First-principles data

formula & symmetry & method & result \\
\hline
Rb3SbO4 & Imm2 & r²SCAN & volume of the unit cell 383.0 Å³; number of formula units Z 2 \\
Al4Si4C7 & R-3m & r2SCAN+rVV10 & volume of the unit cell (hexagonal axes) 486.9 Å³; number of formula units Z 3 \\
Ti2CrNiIr2Ga2 & P-4m2 & r²SCAN & volume of the unit cell (Z = 1) 110.2 Å³; volume per atom 13.77 Å³ \\
calcium magnesium arsenide (CaMg2As2) & P-3m1 & PET-MAD-S 1.6 (machine-learned potential) & volume of the unit cell 116.6 Å³; number of formula units Z 1 \\